First-principles data

Calculations on triclinic Ag5Ga2Sn2 [P-1] with r2SCAN yield a colour CIELAB (L*) of 88, a colour CIELAB (a*) of 0.00, a colour CIELAB (b*) of 1 and a colour CIELAB (C*) of 1.

With r2SCAN, we obtain for orthorhombic Hf2ZrIr3 [Cmmm] a colour CIELAB (L*) of 75, a colour CIELAB (a*) of 5, a colour CIELAB (b*) of 8 and a colour CIELAB (C*) of 9.

With r2SCAN, we obtain for monoclinic Ba3Pt4In2 [C2/m] a colour CIELAB (L*) of 72, a colour CIELAB (a*) of 1, a colour CIELAB (b*) of -1 and a colour CIELAB (C*) of 2.

With r2SCAN, we obtain for orthorhombic YSc2RhIn3Ge2 [Amm2] a colour CIELAB (L*) of 76, a colour CIELAB (a*) of 0.00, a colour CIELAB (b*) of -2 and a colour CIELAB (C*) of 2.